BaMgSnWO6 [R3m] was studied in the Bethe-Salpeter equation (on r²SCAN's bands), where its S_1 exciton binding energy (BSE) equals 0.739 eV, its singlet–triplet exchange splitting of the lowest exciton equals 197.0 meV, its lowest bright exciton oscillator strength for optimally polarised light equals 3.2 per nm³, its total oscillator strength density of the lowest-lying bright exciton equals 1.06 per nm³, its energy of the first non-dark singlet exciton relative to the lowest singlet equals 0.000 meV and its energy difference ΔE between the lowest bright exciton and the lowest singlet state equals 20 meV. KMgHF2 [P2/m] was studied in the Bethe-Salpeter equation (on r²SCAN's bands), where its S_1 exciton binding energy (BSE) equals 1.361 eV, its E(first bright exciton) − E(S_1) equals 0.000 meV, its energy of the first non-dark singlet exciton relative to the lowest singlet equals 0.000 meV, its total oscillator strength density of the lowest-lying bright exciton equals 4.12 per nm³, its lowest bright exciton oscillator strength for optimally polarised light equals 12.4 per nm³ and its singlet–triplet exchange splitting of the lowest exciton equals 696.2 meV. Within the Bethe-Salpeter equation (on r²SCAN's bands), CsBrF4 [Immm] is found to have a S_1 exciton binding energy (BSE) of 3.593 eV, a singlet–triplet exchange splitting of the lowest exciton of 823.2 meV, a lowest bright exciton oscillator strength for optimally polarised light of 1.06 per nm³, a total oscillator strength density of the lowest-lying bright exciton of 0.35 per nm³, an energy of the first non-dark singlet exciton relative to the lowest singlet of 2174 meV and an E(first bright exciton) − E(S_1) of 2240 meV.